Q: What does r2SCAN+rVV10 give for Sr2ZnBiAs (P21/m)?
A: The CV at 50 K is 63.5 J/(mol K), the CV at 100 K is 99.5 J/(mol K), the CV at 200 K is 117.0 J/(mol K), the CV at 298 K is 121.0 J/(mol K), the CV at 600 K is 124.0 J/(mol K) and the CV at 1000 K is 124.5 J/(mol K).

Task: estimate the r2SCAN+rVV10, harmonic, at constant volume result for BiScO4 (P2/c).
Answer: constant-volume heat capacity at 298 K (r2SCAN, harmonic approximation) 115.2 J/(mol K)

Task: estimate the r2SCAN+rVV10 result for glassy Ti-Zr-Nb-Si-O (cation ratio Ti:Zr:Nb:Si = 38:30:19:13) (remark: a learned potential made the glass).
Answer: vibrational contribution to the entropy at 300 K 2.10 k_B per atom and zero-point energy 76.5 meV atom⁻¹

Task: estimate the DFT (r2SCAN) result for FeAs (P63/mmc).
Answer: energy above the hull (EAH) 48 meV atom⁻¹, cohesive energy (E_coh) 3.83 eV atom⁻¹, D(EF) 0.53 per eV per atom, bare electronic specific heat coefficient γ 2.48 mJ/(mol K²) and crystal density 7.20 g cm⁻³
In the lab, FeAs (Pnma) shows a density of 7.83 g/cm³.

Task: estimate the DFT (r2SCAN) result for Sc4Co3Au (P4/mmm).
Answer: energy above the hull (EAH) 6 meV atom⁻¹, cohesive energy (E_coh) 4.66 eV atom⁻¹, D(EF) 0.40 per eV per atom, bare electronic specific heat coefficient γ 7.52 mJ/(mol K²), crystal density 6.88 g cm⁻³ and formation energy with SOC -0.459 eV atom⁻¹

Task: estimate the DFT (r2SCAN) result for NbMoPt6 (Pmm2).
Answer: energy above the hull (EAH) 11 meV atom⁻¹, cohesive energy (E_coh) 6.29 eV atom⁻¹, D(EF) 0.55 per eV per atom, bare electronic specific heat coefficient γ 10.40 mJ/(mol K²), crystal density 18.3 g cm⁻³ and formation energy with SOC -0.499 eV atom⁻¹

Q: What does DFT (r2SCAN) give for Zr3FeRu2 (P4/mmm)?
A: The energy above the hull (EAH) is 37 meV atom⁻¹, the cohesive energy (E_coh) is 6.21 eV atom⁻¹, the D(EF) is 0.32 per eV per atom, the bare electronic specific heat coefficient γ is 4.56 mJ/(mol K²) and the crystal density is 8.67 g cm⁻³.

Task: estimate the r2SCAN+rVV10 result for AgCuZnSiTe4 (I-4).
Answer: CV at 50 K 85.6 J/(mol K), CV at 100 K 143.2 J/(mol K), CV at 200 K 180.0 J/(mol K), CV at 298 K 189.6 J/(mol K), CV at 600 K 196.8 J/(mol K) and CV at 1000 K 198.4 J/(mol K)